DFT results

gallium antimonide/In₀.₀₆₂₅Al₀.₉₃₇₅P₀.₁₈₇₅Sb₀.₈₁₂₅ heterostructure, (110) orientation, at the in-plane lattice constant of GaSb by HSE06+SOC => valence band step from the second layer to the first layer 0.551 eV, computed energy gap of the first layer 0.593 eV, computed energy gap of the second layer 1.388 eV
gallium phosphide (001)/yttrium dodecaboride interface by r2SCAN with HSE06 band edges (remark: this method failed its lab check) => barrier height ΦBn 1.04 eV, barrier height ΦBp 1.19 eV
MgBeSi2P4 (space group I-4) by a fit to the RPA's screening (on r2SCAN's bands) => inverse screening length 1.24 Å⁻¹
In₃Ga₄P₆As (space group Cm), As_Ga× (site 4 of 4), 28-site supercell, all Δμ = 0 relative to the elemental phases by SevenNet-l3i5 (machine-learned potential) => formation energy E_f 1.60 eV